According to r²SCAN+rVV10 with HSE06 band edges, the MgCl2 (0001) [P-3m1]/LaOF (101) [P4/nmm] heterointerface has a valence band offset E_v(MgCl2) − E_v(LaOF) of -2.43 eV and a conduction band offset E_c(MgCl2) − E_c(LaOF) of -1.82 eV. According to r2SCAN, the barium palladium gallium silicide Ba2Pd4Ga3Si (#115) has an average net Bader charge per Ba atom of 1.26 e, an average net Bader charge per Pd atom of -0.82 e, an average net Bader charge per Ga atom of 0.22 e and an average net Bader charge per Si atom of 0.09 e. According to r²SCAN with HSE06 band edges, P replacing Se in marcasite-type FeSe2 (#58) (remark: further charges may be stable) has a number of singly occupied orbitals in the 0 charge state of 1 and a number of singly occupied orbitals in the -1 charge state of 0.00. According to SCAN+rVV10, WHfS2Se2 (#160) has a formation energy from the elements of -0.99 eV atom⁻¹. According to r²SCAN+rVV10, Ca3Se2S (#71) has an elastic tensor component C44 of 31.5 GPa, an elastic tensor component C55 of 54.3 GPa and an elastic tensor component C66 of 31.7 GPa. According to r²SCAN+rVV10, K2Cd2OSe2 (C2/m) (at 300 K) has a frequency at 50% cumulative lattice thermal conductivity for 100 nm grains of 37 1/cm and a frequency at 90% cumulative lattice thermal conductivity for 100 nm grains of 122 1/cm. According to r2SCAN, Ti8PtSn2 intermetallic (#12) has a theoretical E_gap of 0.00 eV. According to r2SCAN, BaAg5Al2 (Immm) has a CIE L* of 90, a color coordinate a* of -1, a CIELAB b* of 10 and a CIELAB chroma of 10.